Computed values

r²SCAN predicts that ZnPt<sub>2</sub>Mo (P4/mmm) has a unit cell volume of 58.76 Å³ and a number of formula units Z of 1.

HSE predicts that Al<sub>2</sub>O<sub>3</sub> (R-3) has a unit cell volume (hexagonal axes) of 267.0 Å³ and a number of atoms in the cell of 30.

r²SCAN gives IrFe<sub>3</sub> (I4/mmm) a unit cell volume (8 atoms) of 103.1 Å³.

r2SCAN+rVV10 gives C<sub>2</sub>Cl<sub>16</sub>Si<sub>6</sub> (P-1) a unit cell volume (24 atoms) of 579.9 Å³.

PET-OMat-S (machine-learned potential) predicts that Ga4B2N4AsP (Cm) has a unit cell volume of 292.3 Å³ and a number of atoms in the cell of 24.

GGA-PBEsol gives WVO<sub>5</sub> (I4mm) a unit cell volume of 231.0 Å³, a number of formula units Z of 2 and a volume per atom of 16.50 Å³.

r2SCAN0 gives In<sub>4</sub>Cu<sub>2</sub>SbAsTe<sub>4</sub> (C222) a unit cell volume of 730.6 Å³ and a number of formula units Z of 2.

r²SCAN predicts that B2 FeV has a unit cell volume of 25.26 Å³, a number of formula units Z of 1 and a volume per atom of 12.63 Å³.

PET-OMat-S (machine-learned potential) gives ordered ScHf<sub>0.5</sub>Zr<sub>1.5</sub>Zn<sub>3</sub> (I4mm) a unit cell volume (24 atoms) of 445.1 Å³.

r²SCAN gives Cd<sub>2</sub>GeO<sub>4</sub> (Fddd) a unit cell volume (56 atoms) of 743.1 Å³.

r2SCAN+rVV10 gives NaLiBi2O6 (P-1) a unit cell volume of 270.8 Å³ and a number of atoms in the cell of 20.

r2SCAN+U gives GaFeO<sub>2</sub>Cl<sub>2</sub> (P2<sub>1</sub>) a unit cell volume of 252.6 Å³, a number of formula units Z of 2 and a volume per atom of 21.05 Å³.